First-principles data

Ni2PtGeO6 in R3; r2SCAN+U; cell volume (hexagonal axes, 30 atoms): 298.5 Å³
Tm6MgS8 in Fm-3m, No. 225; r2SCAN meta-GGA; unit-cell volume: 1252 Å³; number of formula units Z: 4; volume per atom: 20.87 Å³
CaMgBiI in R-3m, No. 166; HSE06+D3; unit cell volume (hexagonal axes): 831.8 Å³; number of formula units Z: 6
HfMo2Si2C5 in P3m1, No. 156; r2SCAN+SOC; conventional cell volume (Z = 1): 123.3 Å³
FePtNi2 in Pmm2, No. 25; DFT (PBE); conventional cell volume (Z = 2): 99.87 Å³
SrAuSn3 in P4/nmm; r2SCAN meta-GGA; cell volume V (10 atoms): 281.5 Å³; volume per atom: 28.15 Å³
SnCGeSi5 in Pmm2, No. 25; GFN1-xTB (tight binding); cell volume (Z = 1): 162.2 Å³
Si4NbC3N2 in R-3m, No. 166; DFT (PBEsol); unit cell volume (hexagonal axes, 30 atoms): 268.4 Å³